* ordered GaP₀.₂₅As₀.₇₅ [Pm, #6]: PBEsol+D3 unit cell volume (8 atoms) 176.2 Å³
* O₄SnZr [Cmmm, #65]: r2SCAN unit cell volume 150.2 Å³, number of formula units Z 2
* AuSe [C2/m, #12]: PBE unit cell volume (8 atoms) 227.0 Å³
* Ga4Al2N5Sb [Cm]: PBEsol unit cell volume 324.7 Å³, number of formula units Z 2, volume per atom 13.53 Å³
* Hf₂SiV₃ [R3̄m, #166]: r2SCAN unit cell volume (hexagonal axes, 18 atoms) 292.9 Å³
* AgAuIn₂Pd₂ [Cm, #8]: PBEsol unit cell volume 204.8 Å³, number of formula units Z 2, volume per atom 17.07 Å³
* MoNb₂S₆ [R3̄, #148]: r²SCAN+rVV10 unit cell volume (hexagonal axes) 509.5 Å³, number of atoms in the cell 27
* AsGa₃P₂ [C222₁, #20]: GFN1-xTB (tight binding) unit cell volume 550.3 Å³, number of formula units Z 4
* hexagonal NiSe [P63/mmc]: r²SCAN+rVV10 unit cell volume 60.26 Å³, number of atoms in the cell 4
* rock-salt LaSb [Fm-3m]: r²SCAN+rVV10 unit cell volume 278.7 Å³, number of formula units Z 4, volume per atom 34.84 Å³
* Ag₁₅Al₇Ga₈Se₃₂SrZn [P4̄, #81]: HSEsol unit cell volume 1564 Å³, number of atoms in the cell 64, volume per atom 24.43 Å³
* Li4AsI [I4/mmm]: LDA unit cell volume (Z = 2) 256.9 Å³
* PdNiAgIn2 [P3m1]: PET-OMat-S (machine-learned potential) unit cell volume (5 atoms) 93.66 Å³
* MgZrPdIn [F-43m]: r2SCAN unit cell volume (Z = 4) 309.1 Å³, volume per atom 19.32 Å³
* Ba₃CaN₄Zn₂ [Amm2, #38]: LDA unit cell volume 397.1 Å³, number of formula units Z 2
* KTlS [P21/m]: HSE06 unit cell volume 194.9 Å³, number of atoms in the cell 6
* HfMgRh₂ [P4/mmm, #123]: r2SCAN unit cell volume (4 atoms) 63.32 Å³, volume per atom 15.83 Å³
* SnGeO4 [Cmmm]: PET-OMat-S (machine-learned potential) unit cell volume 134.0 Å³, number of atoms in the cell 12
* CrV₇ [P4̄m2, #115]: r²SCAN+rVV10 unit cell volume 105.1 Å³, number of formula units Z 1, volume per atom 13.14 Å³
* FeSe₂ [Pa3̄, #205]: r²SCAN+rVV10 unit cell volume (12 atoms) 190.0 Å³
* cubic SrZrO3 [Pm-3m]: LDA unit cell volume 68.89 Å³, number of formula units Z 1
* TaZr [P4/nmm, #129]: HSE03 unit cell volume (Z = 2) 82.55 Å³, volume per atom 20.64 Å³
* RhSi₂Ti₂ [P4/mbm, #127]: r2SCAN unit cell volume (10 atoms) 145.2 Å³
* AsGa₂N [P3m1, #156]: PBE unit cell volume 138.9 Å³, number of atoms in the cell 8